Crystal	Symmetry	Case	Method	Remark	Result	measured
Na2FeC5N6H4O3	Pnnm	-1% biaxial strain in the (001) plane	DFT-PBEsol	-	lowest ω_opt(Γ) (< 0 if imaginary) -34.26 cm^-1; average electronic part of the relative permittivity 2.562; polarization-averaged long-wavelength refractive index 1.601	unstrained Na2FeC5N6H4O3 (orthorhombic, Pnnm): refractive index 1.605 (at 589 nm, greatest principal value)
As2BaGa2	P21/c	As-site Te, lattice site 4e (0.24, 0.68, 0.05), growth environment where the defect forms most readily	r2SCAN+rVV10 with HSE06 band edges	further charges may be stable	formation energy (charge +1, Fermi level at VBM) 0.60 eV; formation energy (charge 0, Fermi level at VBM) 2.13 eV; formation energy (charge -1, Fermi level at VBM) 3.63 eV	-
BeH2	I-42d	ε_[100] = -2.4%, uniaxial	hybrid DFT (HSE06)	-	calculated direct band gap 7.069 eV	-
BiO4Y	C2/c	T/K = 600	DFT (r2SCAN)	-	frequency at 50% cumulative lattice thermal conductivity 63 cm^-1; frequency at 90% cumulative lattice thermal conductivity 318 cm^-1	-
delafossite CuGaO2	R-3m	-	DFT (r2SCAN)	-	cV(298 K) 0.464 J/g·K	-
Ge2Nb	P6222	(22-43) surface	DFT (r2SCAN)	-	vacuum work function 4.38 eV	-
Ac2AlO6V	C2/m	-	r2SCAN+U	-	hole effective mass at 2° from the a* axis 9.3 m0; m* of holes at 2° from the c-axis 13 m0; hole mass along the b-axis 14 m0	-
Ag3RhSr4	R-3m	-	DFT-PBEsol	-	DOS near EF (about ±0.2 eV) 0.534 states/eV per atom; GH 17.11 GPa; aggregate Young's modulus Y (VRH) 44.65 GPa; C11 60.25 GPa; C12 28.42 GPa; C13 24.82 GPa	-
AgAlCdTe3	Cm	-	r2SCAN and r2SCAN+rVV10	signs depend on the cell's orientation	Pockels coefficient r11 -5.96 pm/V; Pockels coefficient r33 4.36 pm/V; Pockels coefficient r31 3.61 pm/V; Pockels coefficient r53 3.48 pm/V; Pockels coefficient r21 2.06 pm/V; Pockels coefficient r62 1.79 pm/V	-
NiPdRh2	P4/mmm	-	DFT (r2SCAN)	-	local magnetic moment on Ni 1.09 μ_B; local magnetic moment on Rh 0.98 μ_B; local magnetic moment on Pd 0.42 μ_B	-
Ca2CuLa2O12Ti3	P4/mmm	-	DFT (r2SCAN)	-	average volume per atom 12.3 Å³ per atom	-
film of Na3OCl(110) on tetragonal ZrO2(100)	-	-	r2SCAN+rVV10	-	interface separation energy 1.68 J/m^2; shortest interatomic distance across the interface 2.08 angstrom; interfacial dipole energy -3.59 eV	-